Calculated properties

r²SCAN+rVV10 run on rhombohedral GdBN₂ [R-3c] finished: average volume per atom = 11.4 Å³/atom
r²SCAN run on orthorhombic Ba₂Ag₅Al₅ [Amm2] finished: density of states at the Fermi energy = 0.35 per eV per atom